Calculated properties

| crystal | symmetry | theory | minimum over directions of the r2SCAN phonon-limited resistivity ρ at 300 K [μΩ cm] |
|---|---|---|---|
| hafnium tin carbide MAX phase | P63/mmc, no. 194 | r2SCAN meta-GGA | 12.80 |
| CaPtAl | Pnma, no. 62 | r2SCAN meta-GGA | 14.34 |